Computed values

Ga8Sb7P in P3m1 | hybrid DFT (HSE06) | unit cell volume (16 atoms) 442.7 Å³
Sr2InSi in C2 | SG4 | unit cell volume 248.7 Å³ | number of atoms in the cell 8 | volume per atom 31.09 Å³
As3Be2PPbSn in P1 | hybrid DFT (HSE06) | unit cell volume (Z = 1) 175.7 Å³ | volume per atom 21.96 Å³
GaHfSi in Imma | r2SCAN+SOC | unit cell volume 191.6 Å³ | number of formula units Z 4
Cu4Hf3Rh4Zn4Zr in I222 | DFT (PBEsol) | unit cell volume (32 atoms) 471.1 Å³ | volume per atom 14.72 Å³
CF5Sm3 in R3m | DFT (r2SCAN) | volume of the conventional unit cell (hexagonal axes) 383.7 Å³ | number of formula units Z 3
Cu5GaLa6 in Cmmm | DFT (r2SCAN) | volume of the unit cell 591.8 Å³ | number of atoms in the cell 24 | volume per atom 24.66 Å³
Sb2Ti8Zn in C2/m | DFT (r2SCAN) | conventional cell volume (22 atoms) 387.8 Å³